compound; symmetry; system; functional; remark; result; observed
Ca3Al2Sb4(100) surface; Pnnm, orthorhombic; -; r2SCAN; may be polar; surface energy σ 0.61 J/m2; -
NbVIr2; P4/mmm; -; r2SCAN; -; "magnitude of the V quadrupole coupling constant 2.28 MHz; highest V NQR frequency 0.472 MHz"; -
Sr3Ir2Sb4; C2/m, monoclinic; -; r2SCAN+rVV10; -; "Fermi-level DOS projected onto Sr 4d orbitals (per eV per Sr atom) 0.27; Fermi-level DOS projected onto Ir 5d orbitals (per eV per Ir atom) 0.57; Fermi-level DOS projected onto Sb 5s orbitals (per eV per Sb atom) 0.025; Fermi-level DOS projected onto Sb 5p orbitals (per eV per Sb atom) 0.28"; -
VPd5Au2(100) surface; I4/mmm, tetragonal; film 5.9 angstroms in thickness; r2SCAN; doubtful; WF 4.90 eV; -
Sc3Te4; Pbam; -; r2SCAN+rVV10; -; mean imaginary part of the interband dielectric function from 800 to 2500 nm 5.8; -
zinc oxide (ZnO); -; Ag-for-Zn substitution; r2SCAN; -; "(+/0) donor level above the valence band -0.09 eV; (0/−) acceptor level above the valence band 0.49 eV"; ZnO (P63mc): defect level above the valence band 0.2 eV (for Ag, acceptor, photoluminescence)
Rb2IrTe3O12; C2/m, monoclinic; -; r2SCAN; -; magnetization 0.045 T; -
CaLaAgFeO6; P1, triclinic; -; r2SCAN+U; -; "24 component of the elastic stiffness tensor in Voigt notation -8.0 GPa; 25 component of the elastic stiffness tensor in Voigt notation 10.0 GPa; 26 component of the elastic stiffness tensor in Voigt notation -23.2 GPa; 34 component of the elastic stiffness tensor in Voigt notation -7.2 GPa; 35 component of the elastic stiffness tensor in Voigt notation -23.9 GPa; 36 component of the elastic stiffness tensor in Voigt notation -19.0 GPa"; -
brownmillerite Sr2In2O5; Ima2, orthorhombic; Sn-for-In substitution, 4a (0, 0, 0.49), allowed μ_i giving the lowest defect ΔH_f; r2SCAN with HSE06 band edges; -; midgap formation energy -0.86 eV; -
W2IrNi; Pmm2, orthorhombic; -3% strain applied along the [100] axis; PBEsol; -; volume 13.7 A^3/atom; -
Ag2Sc2HfS6; P-31m, trigonal; -; r2SCAN; -; "energy above the convex hull 20 meV atom⁻¹; E_coh 4.98 eV atom⁻¹; density 4.98 g/cm3; E_form (SOC) -1.529 eV atom⁻¹"; -
Al2SnO(BO3)2; R32, rhombohedral; negative charge carriers (e⁻); r2SCAN + SOC; -; "peak relaxation-time-normalized power factor at 300 K 16 ×10¹⁰ W/(m K² s); peak relaxation-time-normalized power factor at 600 K 25 ×10¹⁰ W/(m K² s); peak relaxation-time-normalized power factor at 900 K 26 ×10¹⁰ W/(m K² s)"; -
silver aluminum selenide (AgAlSe2); P4_2/m, tetragonal; -; r2SCAN+rVV10; -; "linear pressure coefficient of E_g -96.7 meV/GPa; calculated V(dE_g/dV) 1.41 eV; calculated derivative of the smallest direct gap with respect to ln V -1.44 eV; bulk modulus B 14.6 GPa"; -
MoNiP2; Pnma, orthorhombic; -; r2SCAN; -; "mean Bader atomic volume of molybdenum 12.9 Å3; mean Bader atomic volume of nickel 10.1 Å3; mean Bader atomic volume of phosphorus 14.6 Å3"; -
calcium fluorovanadate (Ca5V3O12F); P-1, triclinic; -; r2SCAN; -; "√⟨u²⟩ per Cartesian component for Ca at 298 K 0.095 Å; √⟨u²⟩ per Cartesian component for V at 298 K 0.077 Å; √⟨u²⟩ per Cartesian component for O at 298 K 0.113 Å; √⟨u²⟩ per Cartesian component for F at 298 K 0.128 Å"; -
GdBiO4; C2/c, monoclinic; -; HSE06; -; "calculated minimum direct energy gap 2.29 eV; calculated E_g^SOC 2.24 eV"; -
Y3Ag2Al7(10-11) surface; R-3m, rhombohedral; top layer half a plane of Y, then Al; r2SCAN; -; WF 3.32 eV; -
KAuSe; Cmcm, orthorhombic; Au vacancy defect, in the growth limit that most favours this defect; r2SCAN+rVV10 with HSE06 band edges; -; "formation energy at the VBM for charge state +1 0.47 eV; formation energy at the VBM for charge state 0 0.84 eV; formation energy at the VBM for charge state -1 1.37 eV"; -
tetragonal tin monoxide; -; H-vacancy pair (H_i–Vac_O); HSE06; the atom fills the vacancy; pairing energy for (Vac_O–H_i)^{+} from Vac_O^{0} + H_i^{+} (positive if bound) 1.28 eV; -
Ta3O; C2/m, monoclinic; -; r2SCAN; -; "shear modulus of elasticity 99 GPa; Young's modulus of elasticity 262 GPa"; -
CuPtSb(110) surface; F-43m, cubic; film 12.9 angstroms in thickness; BLYP; -; WF 4.42 eV; -
Ir2ZnSi; Fm-3m, cubic; -; r2SCAN; -; ΔE_f -0.44 eV atom⁻¹; -
Mg6SeTe5; R3, rhombohedral; ε_biax = +2% in the (10-10) plane; HSE06; without LO-TO splitting; highest Γ-point phonon frequency 270 cm-1; -
NiAl2Br8; C2/c, monoclinic; -; r2SCAN+U+rVV10; -; electron effective mass m* 30.00 mₑ; -
MgCoNi; Amm2, orthorhombic; -; r2SCAN; -; "44 component of the elastic stiffness tensor in Voigt notation 53.7 GPa; 55 component of the elastic stiffness tensor in Voigt notation 52.7 GPa; 66 component of the elastic stiffness tensor in Voigt notation 54.2 GPa"; -
ordered Ni3In0.5Al0.5; P4/mmm, tetragonal; -; r2SCAN + SOC; -; spin magnetization 0.22 T; -
BiAlGeO5; C2/c, monoclinic; -; r2SCAN shifted to the HSE06 gap; -; "refractive index in the long-wavelength limit 2.06; high-frequency dielectric constant 4.24; index of refraction n for 589 nm light 2.11; birefringence Δn at long wavelengths 0.059; birefringence (λ = 589 nm) 0.057; Abbe's number 27"; -
Sc6AsSe3S2; C2/m, monoclinic; -; r2SCAN; -; 46 component of the elastic stiffness tensor in Voigt notation 24.5 GPa; -
Sr6Cu(CN2)2N3; P21/c; -; r2SCAN + SOC; "The undoped crystal's own electrons and holes change the coefficient by 10 μV/K or more up to 10¹⁸ per cm³ at 900 K, and the second set's often at heavier doping and lower temperature too. Those values hang on the gap, and on giving electrons and holes the same relaxation time. r2SCAN usually makes a gap too narrow. HSE06 gives these bands a gap of 2.31 eV; The holes are so heavy that they may hop rather than move in bands, which the calculation assumes"; S (undoped, 900 K) -790 μV/K; -
Cr3Si-type trimolybdenum silicide; -; T/K = 300; r2SCAN; -; "Λ_median of heat-carrying phonons 100 nm; median heat-carrier speed 3.6 km/s; median phonon lifetime (heat-carrying modes) 28 ps"; -
HfSH2; R-3m, rhombohedral; -; rVV10; -; frequency of the lowest Γ-point optical mode (negative values denote imaginary frequencies) 44.12 cm-1; -
Co2NiZnGa2; P-3m1; (10-12) surface; r2SCAN; -; surface energy σ 1.65 J/m2; -